Crystal; Space group; Case; Method; Result
PtRhO4; P2/m; -; HSE06; "maximum magnitude of the atomic-sphere moment μ(Rh) 0.48 Bohr magnetons; maximum magnitude of the atomic-sphere moment μ(O) 0.10 Bohr magnetons"
Mg2FeGe2; C2/m; -; r²SCAN; magnetic moment 0.00 μB/atom
Mg5CoO6; C2/m; at 600 K; r²SCAN+U; "κ_lat 11 W/m·K; monoisotopic lattice thermal conductivity 11 W/m·K; κL at 100 nm grain size 7.7 W/m·K; phononic thermal diffusivity 2.7 mm²/s; volumetric heat capacity at constant volume 4.10 MJ/(m³ K); heat-capacity-weighted anharmonic linewidth-to-frequency ratio in percent 2.4"
CrPd6Sb; P4/mmm; -; r²SCAN; "unsigned quadrupole coupling constant (QCC) of Sb 4.81 MHz; highest Sb NQR frequency 1.44 MHz"